DFT results

Compound  Space group  Functional  Remark  Result
In6CrSn2O9  Fm-3m  PBE+U  another spin order may be lower  net magnetic moment 4.00 μB per formula unit
Ni7Zn  Fm-3m, No. 225  PBEsol  -  magnetic moment 3.10 μB/formula unit
CaMg3In4  P4/mmm  PBEsol  -  net magnetic moment per f.u. 0.00 μ_B
Mn4ZnGaC2  P-6m2, No. 187  PBEsol+SOC  other calculations of this phase find no net moment  total magnetic moment per formula unit 8.03 μB